Crystal & Space group & System & Theory & Remark & Result \\
\hline
Sr$_3$P$_2$O$_8$ (01$\bar{1}$2)/Ba$_2$ZnSb$_2$ (110) junction, coincidence cell 2 & - & - & r2SCAN+rVV10 with HSE06 band edges & - & E$_v$(Sr$_3$P$_2$O$_8$) - E$_v$(Ba$_2$ZnSb$_2$) -4.60 eV; E$_c$(Sr$_3$P$_2$O$_8$) - E$_c$(Ba$_2$ZnSb$_2$) 2.32 eV \\
CrV3P4 & Pm & -2% biaxial strain in the (001) plane & HSE06 & doubtful: the average over energy may be far from the value at the Fermi level itself, and can even change the other way & electronic DOS in a window of about ±0.2 eV centered on the Fermi energy 0.349 states/eV per atom \\
Ni5Ge2 & P63cm & interstitial F & r2SCAN & with the framework broken & interstitial fluorine binding energy 0.49 eV \\
Cu$_9$Se$_8$ & No. 160 & - & r2SCAN & - & mean Bader effective charge Q$_B$ of Cu 0.48 e; mean Bader effective charge Q$_B$ of Se -0.54 e \\